Calculated properties

| Compound | Symmetry | Method | Vibrational entropy S_vib at T = 50 K [J/(mol K)] | Vibrational entropy S_vib at T = 100 K [J/(mol K)] | Vibrational entropy S_vib at T = 200 K [J/(mol K)] | Vibrational entropy S_vib at T = 298 K [J/(mol K)] | Vibrational entropy S_vib at T = 600 K [J/(mol K)] | Vibrational entropy S_vib at T = 1000 K [J/(mol K)] | observed |
|---|---|---|---|---|---|---|---|---|---|
| lithium platinum hydride (Li2PtH6) | Fm-3m, cubic | r2SCAN | 14.4 | 43.2 | 96.3 | 137.7 | 233.1 | 323.1 | - |
| rubidium niobium chloride (Rb2Nb3Cl9) | C2/m, monoclinic | r2SCAN+rVV10 | 67 | 174 | 351 | 476 | 710 | 886 | - |
| Ti6Pd7Al16 | Fm-3m | r2SCAN | 55 | 209 | 528 | 771 | 1247 | 1610 | - |
| TaS3 | C2/m | r2SCAN+rVV10 | 8.0 | 26.8 | 67.6 | 100.0 | 164.8 | 214.4 | - |
| copper scandium telluride (CuScTe2) | C2/m, monoclinic | r2SCAN+rVV10 | 23.2 | 63.6 | 122.0 | 160.0 | 228.0 | 278.8 | - |
| SiH2 | P21/m | r2SCAN+rVV10 | 6.3 | 14.7 | 29.4 | 42.6 | 75.0 | 104.7 | - |
| C6H7NS | Pc, monoclinic | r2SCAN+rVV10 | 18 | 45 | 94 | 138 | 261 | 392 | - |
| barium lanthanum aluminum telluride (Ba2LaAlTe5) | Cmc2_1, orthorhombic | r2SCAN+rVV10 | 81.9 | 189.0 | 326.7 | 412.2 | 567.0 | 680.4 | - |
| calcium gallium fluoride (CaGaF5) | C2/c, monoclinic | r2SCAN | 14.0 | 47.6 | 115.5 | 170.1 | 280.7 | 367.5 | - |
| Mg2SiO4 | Fddd, orthorhombic | r2SCAN | 4.2 | 21.7 | 67.2 | 109.2 | 206.5 | 289.1 | Mg2SiO4 (forsterite, Pnma): standard entropy = 95.2 J/(mol K) (298 K, calorimetry) |
| Zr2RuPtBi2 intermetallic | I-42d, tetragonal | r2SCAN | 25.2 | 81.0 | 166.2 | 222.6 | 324.6 | 400.8 | - |
| Y6Zn23 | Fm-3m | r2SCAN | 110 | 383 | 803 | 1076 | 1569 | 1937 | - |
| rubidium sodium vanadium fluoride (Rb2NaVF6) | R-3m, rhombohedral | r2SCAN+U | 30 | 96 | 211 | 294 | 457 | 582 | - |
| Ba2CePtO6 | Fm-3m | r2SCAN | 26 | 82 | 182 | 259 | 416 | 539 | - |
| KVP2S7 | C2, monoclinic | r2SCAN | 47 | 118 | 235 | 324 | 499 | 636 | - |
| barium indium arsenide (BaIn2As2) | P2/m, monoclinic | r2SCAN+rVV10 | 33.5 | 86.5 | 160.5 | 208.0 | 293.5 | 357.0 | - |